Computed values

Crystal	Space group	Functional	Lowest optical phonon at Γ (negative if imaginary) by r2SCAN+U [cm⁻¹]	Highest phonon at Γ without the LO shift by r2SCAN+U [cm⁻¹]	Lowest phonon among the waves that double the cell (negative if imaginary) by r2SCAN+U [cm⁻¹]	Most imaginary phonon (negative, or 0 if there is none) by r2SCAN+U [cm⁻¹]	Top of the phonon spectrum by r2SCAN+U [cm⁻¹]	Mean phonon frequency by r2SCAN+U [cm⁻¹]
MgMnO3	Pnma	harmonic phonons (r2SCAN+U, with PBEsol+U's Born charges)	85	752	106	0	775	407